Simulation summary

[PBEsol] RbAg2SbS4 [P3221]: conventional cell volume (Z = 3) = 622.1 Å³
[HSE06] SrMgZn2F8 [Cmmm]: conventional cell volume (24 atoms) = 317.6 Å³, volume per atom = 13.23 Å³